Simulation summary

formula; space group; theory; remark; highest optical phonon frequency at Γ [cm⁻¹]
rhombohedral BaScGa2O6; R-3; MACE-MPA-0 (machine-learned potential); without LO-TO splitting; 513